MgCdS2 in I4_1/amd | PET-OMAD-S (machine-learned potential) | unit-cell volume 298.4 Å³ | number of formula units Z 4
CoAl5 in P-3m1 | GGA-PBEsol | unit-cell volume (Z = 1) 88.38 Å³
SrMg5Te5Se in Cm | HSE | unit-cell volume (Z = 2) 644.5 Å³ | volume per atom 26.85 Å³
Zn5S3SeTe in R3m | GGA-PBEsol | unit-cell volume (hexagonal axes, 30 atoms) 644.2 Å³
Mg5SiP2 in R-3m | r2SCAN+rVV10 | unit-cell volume (hexagonal axes, 24 atoms) 479.3 Å³
Ta3NbO10 in Amm2 | GGA-PBEsol | unit-cell volume 482.5 Å³ | number of formula units Z 2
ScCo2Zn in Cmcm | GGA-PBEsol | unit-cell volume 203.5 Å³ | number of atoms in the cell 16
Ag3CrO4Br in P4/nmm | PET-MAD-S 1.6 (machine-learned potential) | unit-cell volume (18 atoms) 296.9 Å³ | volume per atom 16.49 Å³
chalcopyrite CuAlS2 | DFT-LDA | unit-cell volume (16 atoms) 281.6 Å³
K4Ga3BC4 in Imm2 | HSE | unit-cell volume 395.1 Å³ | number of atoms in the cell 24
SrZnInGe2 in Imm2 | HISS | unit-cell volume (Z = 2) 229.5 Å³
Ca2CuO3 in Immm | revPBE+D3 | unit-cell volume 148.1 Å³ | number of atoms in the cell 12
K2CaH4 in I4/mmm | GGA-PBEsol | unit-cell volume 264.4 Å³ | number of formula units Z 2 | volume per atom 18.89 Å³
In8AsPS4 in Amm2 | r²SCAN | unit-cell volume (28 atoms) 717.3 Å³
CsRbCa2P2 in P4mm | DFT-LDA | unit-cell volume 187.2 Å³ | number of formula units Z 1
LiBa4LaIr2O12 in R-3m | r²SCAN | unit-cell volume (hexagonal axes, 60 atoms) 885.0 Å³
WMo3S8 in Imm2 | GFN1-xTB (tight binding) (remark: doubtful: it relaxed to a cell whose proportions differ from the given one's by over 8%) | unit-cell volume 421.7 Å³ | number of formula units Z 2
Sr8CuGa2 in C2/m | r²SCAN | unit-cell volume (Z = 2) 839.7 Å³
TaPt2Cu in I4/mmm | TM | unit-cell volume 116.8 Å³ | number of formula units Z 2
Ir2HgGa in P42/mmc | GGA-PBEsol | unit-cell volume (16 atoms) 245.9 Å³
Cs2AgSbBr6 double perovskite in Fm-3m | r²SCAN | unit-cell volume 1419 Å³ | number of formula units Z 4
Rb2SrZn2S4 in C2/m | MACE-MPA-0 (machine-learned potential) | unit-cell volume 495.4 Å³ | number of formula units Z 2
YTlTe2 in R-3m | HSE | unit-cell volume (hexagonal axes) 418.7 Å³ | number of formula units Z 3
CsZnI3 in Cmc2_1 | PBEsol+D3(BJ) (remark: doubtful: it relaxed to a cell whose proportions differ from the given one's by over 8%) | unit-cell volume (20 atoms) 758.3 Å³
ZrSe3 in P2_1/m | GGA-PBEsol | unit-cell volume 187.6 Å³ | number of atoms in the cell 8 | volume per atom 23.45 Å³
Tl2SmP2S7 in C2/c | r2SCAN+rVV10 | unit-cell volume 2388 Å³ | number of atoms in the cell 96 | volume per atom 24.88 Å³
Pu3Ga in P4mm | PET-OMat-S (machine-learned potential) | unit-cell volume (Z = 1) 83.72 Å³
RbHS in Cmcm | GGA-PBEsol | unit-cell volume (Z = 4) 297.5 Å³
YAu3O6 in P2/m | r²SCAN | unit-cell volume (Z = 1) 142.7 Å³
CsN3 in R-3m | PET-MAD-S 1.6 (machine-learned potential) | unit-cell volume (hexagonal axes) 334.3 Å³ | number of atoms in the cell 12
RbK2NbO4 in I-42m | SevenNet-l3i5 (machine-learned potential) | unit-cell volume (16 atoms) 367.6 Å³
Ru4CoAl5 in P4/mmm | optB88-vdW | unit-cell volume (Z = 1) 131.7 Å³